{"formula": "FeNi", "sg": "Pmmn", "xc": "r2SCAN with spin–orbit coupling", "orbital moments (spins along a, Ni) [μB]": 0.042, "orbital moments (spins along c, Ni) [μB]": 0.050}
{"formula": "As4GeSe8", "sg": "F-43m", "xc": "hybrid DFT (HSE06)", "calculated least direct gap [eV]": 1.49, "calculated band gap with spin-orbit coupling [eV]": 0.86}
{"formula": "Ba2Zr2Si3O12", "sg": "P213", "xc": "DFT (r2SCAN)", "formation energy [eV per atom]": -3.36}
{"formula": "Na3ZnMn2FeSc3O10", "sg": "Cm", "xc": "DFT (r2SCAN)", "largest atomic moment [μB]": 3.80, "magnetisation [T]": 0.00, "lead of parallel spins over the best other order [meV per magnetic atom]": -218}
{"formula": "AuZn", "sg": "Pmma", "xc": "r2SCAN+rVV10", "calculated band gap [eV]": 0.00, "observed": "AuZn (CsCl type, Pm-3m): band gap = 0 eV (a metal, no gap)"}
{"formula": "AlGa2Y", "sg": "P4/mmm", "xc": "DFT (r2SCAN)", "elastic constant (C11) [GPa]": 135, "elastic constant (C12) [GPa]": 38.1, "elastic constant (C13) [GPa]": 41.9, "elastic constant (C33) [GPa]": 159, "elastic constant (C44) [GPa]": 45.1, "elastic constant (C66) [GPa]": 48.5}
{"formula": "YAB (Al3B4O12Y)", "xc": "DFT (r2SCAN)", "remark": "signs depend on the cell's orientation", "electrons' part of the Pockels coefficient (r11) [pm/V]": 0.74, "electrons' part of the Pockels coefficient (r41) [pm/V]": 0.00}
{"formula": "P-4m2 Ga2AsP(100) [zincblende (110)] on I-42d CuAlSe2(110)", "xc": "r2SCAN+rVV10", "work of separation [J/m²]": 1.57, "shortest distance across [Å]": 2.21, "interface dipole [eV]": -0.09}
{"formula": "BCoMgO4", "sg": "Pnma", "case": "Pr dopant on a Mg site, at the defect's most favorable μ limit", "xc": "r2SCAN with HSE06 band edges", "formation energy with Fermi level at valence band top (charge +1) [eV]": 0.60, "formation energy with Fermi level at valence band top (charge 0) [eV]": 3.87}
{"formula": "BFeHKO9P2", "sg": "P21/c", "xc": "r2SCAN+U", "electrons per atom (filled shells, K 3p)": 6.0, "band centre from the valence band top (filled shells, K 3p) [eV]": -11.09, "electrons per atom (filled shells, Fe 3d)": 5.6, "band centre from the valence band top (filled shells, Fe 3d) [eV]": -5.54, "electrons per atom (filled shells, H 1s)": 0.3, "band centre from the valence band top (filled shells, H 1s) [eV]": -6.75}
{"formula": "P2Se6Zn2", "sg": "C2/m", "xc": "hybrid DFT (HSE06)", "calculated least direct gap [eV]": 2.40, "calculated band gap with spin-orbit coupling [eV]": 2.10}
{"formula": "WMoO6", "sg": "Amm2", "case": "(010) surface", "xc": "DFT (r2SCAN)", "surface energy [J/m²]": 0.63}